InGaSe2 [I222] by SevenNet-0 (machine-learned potential) => unit cell volume 430.7 Å³, number of atoms in the cell 16, volume per atom 26.92 Å³
Ti₂VO₅ [C2/c, #15] by r2SCAN+U+rVV10 => unit cell volume (32 atoms) 339.5 Å³
Ag2Cu2SeTe [P4mm] by PET-OMAD-S (machine-learned potential) => unit cell volume 108.8 Å³, number of formula units Z 1
In4P3Sb [P3m1] by HSE06 hybrid DFT => unit cell volume (8 atoms) 222.4 Å³, volume per atom 27.80 Å³
Pb2ZrHfO6 [R3m] by DFT (PBEsol) => unit cell volume (hexagonal axes) 431.4 Å³, number of atoms in the cell 30
Rb₂Sn₂O₃ [P2₁, #4] by r2SCAN+rVV10 => unit cell volume (14 atoms) 340.2 Å³, volume per atom 24.30 Å³
L12 Fe₃Ga by r2SCAN meta-GGA => unit cell volume (4 atoms) 48.31 Å³
K₂MnCl₄ [Fd3̄m, #227] by r2SCAN+U+rVV10 => unit cell volume 1674 Å³, number of formula units Z 8
CaBi2 [Cmcm] by MACE-MPA-0 (machine-learned potential) => unit cell volume (12 atoms) 383.4 Å³
LiLaO₂ [P4/nmm, #129] by SevenNet-0 (machine-learned potential) => unit cell volume 117.1 Å³, number of formula units Z 2, volume per atom 14.64 Å³
Mo₂S₃Te [Pm, #6] by rVV10 => unit cell volume 124.0 Å³, number of formula units Z 1
LaCuSnS₃ [P2₁/m, #11] by r2SCAN meta-GGA => unit cell volume 297.2 Å³, number of formula units Z 2
Ta2CTe2 [P-3m1] by rev-vdW-DF2 => unit cell volume (Z = 1) 98.05 Å³
Zr2AgCd [P4/mmm] by SOGGA => unit cell volume (4 atoms) 78.51 Å³, volume per atom 19.63 Å³
ordered MgSe₀.₂₅Te₀.₇₅ [R3m, #160] by r2SCAN meta-GGA => unit cell volume (hexagonal axes) 763.5 Å³, number of atoms in the cell 24, volume per atom 31.81 Å³
Ba₂W₂N₅ [C2/m, #12] by r2SCAN meta-GGA => unit cell volume (18 atoms) 303.3 Å³
ZrNb₅ [P2/m, #10] by PET-OMat-S (machine-learned potential) => unit cell volume (6 atoms) 113.9 Å³
SnSbTe₂I [P321, #150] by r2SCAN+rVV10 => unit cell volume (70 atoms) 2525 Å³
MgFe₄(PO₄)₄ [P1, #1] by r2SCAN+U => unit cell volume 374.5 Å³, number of atoms in the cell 25
MgPtMoO₆ [I4₁/amd, #141] by r2SCAN meta-GGA => unit cell volume 862.6 Å³, number of formula units Z 8, volume per atom 11.98 Å³
Sc₃O₄At [P4/mmm, #123] by r2SCAN meta-GGA => unit cell volume (8 atoms) 125.3 Å³
LiFeAs [P4/nmm, #129] by DFT (PBEsol) => unit cell volume 84.54 Å³, number of atoms in the cell 6
SrVOF5 [Pbcm] by r2SCAN meta-GGA => unit cell volume 430.7 Å³, number of atoms in the cell 32
AuGaS2 [I-42d] by r2SCAN meta-GGA (remark: doubtful: two programs disagree under PBEsol) => unit cell volume (Z = 4) 338.1 Å³